Calculated properties

Compound & Symmetry & Method & Result \\
\hline
Ga$_{2}$PAs & Pm, no. 6 & MACE-MPA-0 (machine-learned potential) & cell volume (12 atoms) 266.2 Å³; volume per atom 22.18 Å³ \\
Ca$_{2}$TiS$_{4}$ & Cmm2, no. 35 & r²SCAN & cell volume V 338.7 Å³; number of formula units Z 2; volume per atom 24.19 Å³ \\